tetragonal Sr$_2$CoPd$_3$Ga$_4$ in P$\bar{4}$m2
functional: PBEsol
total magnetic moment per formula unit: 0.00 μB

orthorhombic Nb$_2$WVO$_8$ in Cmmm
functional: r²SCAN
remark: not the ground state
magnetic moment: 2.84 μB/formula unit

tetragonal CoZr$_4$N$_5$ in I4/m
functional: optB88-vdW
remark: not the ground state
magnetic moment per formula unit: 2.41 μB

monoclinic Y$_3$CuGe$_3$ in C2/m
functional: r²SCAN
magnetic moment per formula unit: 0.00 μB

monoclinic La$_8$ZnGa$_{16}$O$_{35}$ in C2/m
functional: HSE06
total spin moment: 0.00 μB/formula unit

monoclinic Ti$_2$V$_2$O$_9$ in C2/c
functional: r²SCAN
total magnetic moment: 0.00 μB/formula unit

orthorhombic MgNi$_3$Si$_2$ in Imm2
functional: PBEsol
magnetic moment: 0.00 μB per formula unit

orthorhombic Y$_2$ZnSi$_3$ in Imm2
functional: r²SCAN
magnetic moment per formula unit: 0.00 μB